Simulation summary

[r²SCAN+rVV10] KNb3O6 (space group P6322): unit cell volume = 303.4 Å³, number of atoms in the cell = 20
[DFT (r2SCAN)] Zr8Co2Ru (space group C2/m): unit cell volume = 434.5 Å³, number of formula units Z = 2
[DFT (r2SCAN)] HfCuSi2 (space group P4/nmm): cell volume = 120.4 Å³, number of formula units Z = 2
[DFT (PBEsol)] Sr2Ag2TeSBr2 (space group Imma): unit cell volume = 816.5 Å³, number of atoms in the cell = 32, volume per atom = 25.51 Å³
[DFT (PBEsol)] Fe13Ga3 (space group Amm2): conventional cell volume (32 atoms) = 363.8 Å³
[DFT (PBE)] Cs2RbI3 (space group P-3m1): unit cell volume (6 atoms) = 294.0 Å³
[optPBE-vdW] CaMg2AsSb (space group P3m1): volume of the conventional unit cell = 131.5 Å³, number of formula units Z = 1, volume per atom = 26.31 Å³
[DFT (r2SCAN)] LiMg4B3N6 (space group Im-3m): cell volume V (28 atoms) = 290.6 Å³
[r²SCAN+U] Ag2Ni3(HPO4)(PO4)2 (space group Ima2): unit cell volume = 914.8 Å³, number of formula units Z = 4
[hybrid DFT (HSE06)] BaSr2Tc3O9 (space group Imma): cell volume (60 atoms) = 751.8 Å³
[MACE-MPA-0 (machine-learned potential)] ZrTi3N2 (space group Imma): unit cell volume = 321.0 Å³, number of formula units Z = 4, volume per atom = 13.37 Å³
[DFT (PBEsol)] ReSTe (space group F-43m): unit-cell volume = 1008 Å³, number of formula units Z = 16
[WC] CsBeAs (space group P-6m2): unit cell volume (3 atoms) = 76.98 Å³
[rVV10] SrO2 (space group I4/mmm): cell volume (6 atoms) = 85.68 Å³
[DFT (LDA)] Ta2Ru (space group P-3m1): cell volume V (6 atoms) = 94.10 Å³, volume per atom = 15.68 Å³
[r²SCAN+rVV10] Sc3Ni3Li2ZnAl3 (space group Imm2): unit cell volume (Z = 2) = 345.7 Å³
[DFT (PBE)] PbHgS2 (space group R-3m): unit cell volume (hexagonal axes, 12 atoms) = 291.8 Å³, volume per atom = 24.32 Å³
[DFT (LDA)] YIr2Al3 (space group P6/mmm): volume of the conventional unit cell (Z = 1) = 98.88 Å³
[MACE-MPA-0 (machine-learned potential)] CdCuSn2O6 (space group R3): cell volume (hexagonal axes) = 378.7 Å³, number of atoms in the cell = 30, volume per atom = 12.62 Å³
[mBEEF] YScRh2Te2 (space group P-4m2): unit-cell volume = 128.4 Å³, number of atoms in the cell = 6, volume per atom = 21.40 Å³
[MS-PBEl] HgO (space group P63mc): unit cell volume = 72.97 Å³, number of formula units Z = 2
[SOGGA] Zr2TiAg3Zn3In3 (space group Cmm2): volume of the unit cell = 423.5 Å³, number of atoms in the cell = 24, volume per atom = 17.65 Å³
[DFT (r2SCAN)] NaNbTe2 (space group P-6m2): cell volume (4 atoms) = 102.8 Å³, volume per atom = 25.70 Å³
[PET-OMat-S (machine-learned potential)] In4GaPAs4 (space group I4mm): volume of the conventional unit cell = 455.7 Å³, number of formula units Z = 2, volume per atom = 22.78 Å³